Simulation summary

crystal & symmetry & case & method & result \\
\hline
SrV$_{2}$F$_{6}$ & No. 162 & - & r2SCAN+U & bulk modulus K 71 GPa \\
SrLaAsSe & No. 160 & for T = 300 K & r2SCAN+rVV10 & κ$_{L}$ along a in a single 100 nm grain 6.7 W m⁻¹ K⁻¹; lattice thermal conductivity κ$_{L}$ of an individual 100 nm crystallite along the b axis 6.7 W m⁻¹ K⁻¹; intragrain lattice thermal conductivity along c for a grain size of 100 nm 4.6 W m⁻¹ K⁻¹ \\